Simulation summary

At the r2SCAN level, Li2BC5 (Cmcm) shows a volume of the conventional unit cell of 246.7 Å³ and a number of formula units Z of 4.
At the PBE0 level, tetragonal K2ZnSn2Se6 (P4/ncc) shows a volume of the conventional unit cell (44 atoms) of 1388 Å³.
At the PBEsol level, cubic PdAl2 (Fm-3m) shows a volume of the conventional unit cell of 204.2 Å³ and a number of atoms in the cell of 12.
At the PBEsol level, cubic Ca3GaO (Pm-3m) shows a volume of the conventional unit cell of 106.1 Å³ and a number of atoms in the cell of 5.
At the PET-OMAD-S (machine-learned potential) level, monoclinic V2SiGe (P21) shows a volume of the conventional unit cell of 107.5 Å³, a number of formula units Z of 2 and a volume per atom of 13.43 Å³.
According to r²SCAN+rVV10, rhombohedral Ag3NSeO3 (R3c) has a volume of the conventional unit cell (hexagonal axes, Z = 6) of 697.4 Å³.
At the MS-PBEl level, chalcopyrite CuBSe2 shows a volume of the conventional unit cell of 271.0 Å³ and a number of atoms in the cell of 16.
At the r²SCAN+rVV10 level, Li2PbS2 (P-3m1) shows a volume of the conventional unit cell (5 atoms) of 99.85 Å³ and a volume per atom of 19.97 Å³.